Computed values

With r2SCAN+rVV10, we obtain for K2CaMgSb2 (space group P-4m2) (at 300 K) a phonon frequency below which 50% of the heat is carried for a grain size of 100 nm of 48 1/cm and a phonon frequency below which 90% of the heat is carried for a grain size of 100 nm of 123 1/cm.

Calculations on triclinic AgSO$_4$ (space group P$\bar{1}$) (temp. 300 K) with r²SCAN yield a phonon frequency below which 50% of the heat is carried for a grain size of 100 nm of 61 1/cm.

With r2SCAN+rVV10, we obtain for orthorhombic Sr$_2$ZnAsP (space group Cmc2$_1$) (temp. 300 K) a phonon frequency below which 50% of the heat is carried for a grain size of 100 nm of 55 1/cm and a phonon frequency below which 90% of the heat is carried for a grain size of 100 nm of 146 1/cm.

Calculations on monoclinic lanthanum gallium nitride (La$_2$GaN$_3$) (space group C2/c) (temp. 600 K) with r²SCAN yield a phonon frequency below which 50% of the heat is carried for a grain size of 100 nm of 60 1/cm and a phonon frequency below which 90% of the heat is carried for a grain size of 100 nm of 327 1/cm.

Calculations on hexagonal barium manganese zirconium oxide (Ba$_3$Mn$_2$ZrO$_9$) (space group P6$_3$/mmc) (temp. 300 K) with r2SCAN+U yield a phonon frequency below which 50% of the heat is carried for a grain size of 100 nm of 77 1/cm and a phonon frequency below which 90% of the heat is carried for a grain size of 100 nm of 316 1/cm.

Calculations on monoclinic magnesium nickel oxide (Mg$_2$NiO$_3$) (space group C2/m) (temp. 300 K) with r2SCAN+U yield a phonon frequency below which 50% of the heat is carried for a grain size of 100 nm of 158 1/cm and a phonon frequency below which 90% of the heat is carried for a grain size of 100 nm of 387 1/cm.

With r2SCAN+U, we obtain for rhombohedral BaCo(PO$_4$)$_2$ (space group R$\bar{3}$) (temp. 600 K) a phonon frequency below which 50% of the heat is carried for a grain size of 100 nm of 94 1/cm and a phonon frequency below which 90% of the heat is carried for a grain size of 100 nm of 377 1/cm.

With r2SCAN+U, we obtain for calcium-ferrite-type CaCr$_2$O$_4$ (temp. 600 K) a phonon frequency below which 50% of the heat is carried for a grain size of 100 nm of 144 1/cm and a phonon frequency below which 90% of the heat is carried for a grain size of 100 nm of 291 1/cm.

Calculations on InGa2F9 (space group P321) (at 300 K) with r²SCAN yield a phonon frequency below which 50% of the heat is carried for a grain size of 100 nm of 64 1/cm and a phonon frequency below which 90% of the heat is carried for a grain size of 100 nm of 267 1/cm.

With r2SCAN+U, we obtain for Ni2Mn3O8 (space group C2/m) (at 300 K) a phonon frequency below which 50% of the heat is carried for a grain size of 100 nm of 117 1/cm and a phonon frequency below which 90% of the heat is carried for a grain size of 100 nm of 285 1/cm.

Calculations on Na$_4$Ga$_3$Si$_3$O$_{12}$Cl sodalite (temp. 600 K) with r²SCAN yield a phonon frequency below which 50% of the heat is carried for a grain size of 100 nm of 46 1/cm and a phonon frequency below which 90% of the heat is carried for a grain size of 100 nm of 104 1/cm.

With r2SCAN+rVV10, we obtain for tetragonal Al$_2$SeS$_2$ (space group I4$_1$md) (temp. 600 K) a phonon frequency below which 50% of the heat is carried for a grain size of 100 nm of 63 1/cm and a phonon frequency below which 90% of the heat is carried for a grain size of 100 nm of 236 1/cm.

Calculations on Sm2O2(CN2) (space group P-3m1) (at 300 K) with r²SCAN yield a phonon frequency below which 50% of the heat is carried for a grain size of 100 nm of 91 1/cm and a phonon frequency below which 90% of the heat is carried for a grain size of 100 nm of 179 1/cm.

Calculations on monoclinic Cs$_2$Sn$_3$Sb$_2$S$_{10}$ (space group P2$_1$/c) (temp. 300 K) with r2SCAN+rVV10 yield a phonon frequency below which 50% of the heat is carried for a grain size of 100 nm of 24 1/cm and a phonon frequency below which 90% of the heat is carried for a grain size of 100 nm of 92 1/cm.

With r²SCAN, we obtain for monoclinic BaSi(PO$_4$)$_2$ (space group C2/m) (temp. 300 K) a phonon frequency below which 50% of the heat is carried for a grain size of 100 nm of 164 1/cm and a phonon frequency below which 90% of the heat is carried for a grain size of 100 nm of 465 1/cm.

Calculations on cubic magnesium mercury sulfide (Mg$_3$HgS$_4$) (space group P$\bar{4}$3m) (temp. 300 K) with r²SCAN yield a phonon frequency below which 50% of the heat is carried for a grain size of 100 nm of 105 1/cm and a phonon frequency below which 90% of the heat is carried for a grain size of 100 nm of 176 1/cm.

With r2SCAN+rVV10, we obtain for monoclinic K$_2$ThSeS$_2$ (space group C2/m) (temp. 300 K) a phonon frequency below which 50% of the heat is carried for a grain size of 100 nm of 46 1/cm and a phonon frequency below which 90% of the heat is carried for a grain size of 100 nm of 150 1/cm.

Calculations on monoclinic MgPSeS$_2$ (space group C2/m) (temp. 600 K) with r2SCAN+rVV10 yield a phonon frequency below which 50% of the heat is carried for a grain size of 100 nm of 55 1/cm and a phonon frequency below which 90% of the heat is carried for a grain size of 100 nm of 106 1/cm.

With r²SCAN, we obtain for monoclinic Lu$_2$GeO$_5$ (space group P2$_1$/c) (temp. 300 K) a phonon frequency below which 50% of the heat is carried for a grain size of 100 nm of 56 1/cm and a phonon frequency below which 90% of the heat is carried for a grain size of 100 nm of 178 1/cm.

With r²SCAN, we obtain for trigonal strontium calcium oxide (Sr$_2$CaO$_3$) (space group P$\bar{3}$m1) (temp. 600 K) a phonon frequency below which 50% of the heat is carried for a grain size of 100 nm of 95 1/cm and a phonon frequency below which 90% of the heat is carried for a grain size of 100 nm of 260 1/cm.

Calculations on Ca2Mg(PO4)2·2H2O (space group P-1) (at 300 K) with r²SCAN yield a phonon frequency below which 50% of the heat is carried for a grain size of 100 nm of 97 1/cm and a phonon frequency below which 90% of the heat is carried for a grain size of 100 nm of 232 1/cm.

With r²SCAN, we obtain for Ag6SiO4(SeO4) (space group I41/amd) (at 300 K) a phonon frequency below which 50% of the heat is carried for a grain size of 100 nm of 41 1/cm and a phonon frequency below which 90% of the heat is carried for a grain size of 100 nm of 275 1/cm.

With r2SCAN+rVV10, we obtain for rhombohedral calcium europium bromide (Ca$_3$EuBr$_8$) (space group R$\bar{3}$m) (temp. 300 K) a phonon frequency below which 50% of the heat is carried for a grain size of 100 nm of 55 1/cm and a phonon frequency below which 90% of the heat is carried for a grain size of 100 nm of 95 1/cm.

With r2SCAN+rVV10, we obtain for orthorhombic barium iron sulfide (Ba$_2$FeS$_3$) (space group Pnma) (temp. 600 K) a phonon frequency below which 50% of the heat is carried for a grain size of 100 nm of 47 1/cm and a phonon frequency below which 90% of the heat is carried for a grain size of 100 nm of 108 1/cm.

Calculations on cubic cerium osmium phosphide (CeOs$_4$P$_{12}$) (space group Im$\bar{3}$) (temp. 300 K) with r²SCAN yield a phonon frequency below which 50% of the heat is carried for a grain size of 100 nm of 111 1/cm and a phonon frequency below which 90% of the heat is carried for a grain size of 100 nm of 262 1/cm.

Calculations on Be2Sn2AsP3 (space group C2) (at 300 K) with r²SCAN yield a phonon frequency below which 50% of the heat is carried for a grain size of 100 nm of 72 1/cm and a phonon frequency below which 90% of the heat is carried for a grain size of 100 nm of 200 1/cm.

With r2SCAN+rVV10, we obtain for hexagonal calcium silver antimonide (CaAgSb) (space group P6$_3$mc) (temp. 300 K) a phonon frequency below which 50% of the heat is carried for a grain size of 100 nm of 51 1/cm and a phonon frequency below which 90% of the heat is carried for a grain size of 100 nm of 175 1/cm.

Calculations on monoclinic SrSbO$_2$F (space group P2$_1$/m) (temp. 300 K) with r²SCAN yield a phonon frequency below which 50% of the heat is carried for a grain size of 100 nm of 63 1/cm and a phonon frequency below which 90% of the heat is carried for a grain size of 100 nm of 369 1/cm.

Calculations on Ca4RhO6 (space group R-3c) (at 300 K) with r²SCAN yield a phonon frequency below which 50% of the heat is carried for a grain size of 100 nm of 97 1/cm and a phonon frequency below which 90% of the heat is carried for a grain size of 100 nm of 278 1/cm.

Calculations on orthorhombic CdGaON (space group Pca2$_1$) (temp. 300 K) with r²SCAN yield a phonon frequency below which 50% of the heat is carried for a grain size of 100 nm of 87 1/cm and a phonon frequency below which 90% of the heat is carried for a grain size of 100 nm of 205 1/cm.

With r2SCAN+rVV10, we obtain for orthorhombic rubidium platinum selenide (Rb$_2$PtSe$_2$) (space group Immm) (temp. 600 K) a phonon frequency below which 50% of the heat is carried for a grain size of 100 nm of 46 1/cm and a phonon frequency below which 90% of the heat is carried for a grain size of 100 nm of 109 1/cm.

Calculations on orthorhombic yttrium manganese aluminum sulfide (YMnAlS$_4$) (space group Imma) (temp. 600 K) with r²SCAN yield a phonon frequency below which 50% of the heat is carried for a grain size of 100 nm of 54 1/cm and a phonon frequency below which 90% of the heat is carried for a grain size of 100 nm of 200 1/cm.